Computed values

CsCl-type cobalt monosilicide in Pm-3m, no. 221 by GGA-PBE -> net magnetic moment 0.53 μB per formula unit
Fe4CoAl2 in R-3m, no. 166 by r²SCAN -> total magnetic moment 10.78 μB/formula unit
CsPbOF in P4/nmm, no. 129 by r2SCAN+rVV10 -> magnetic moment 0.00 μB/formula unit
Cs13NaMgGe16 in P21/c, no. 14 by r²SCAN -> net moment per formula unit 0.00 μB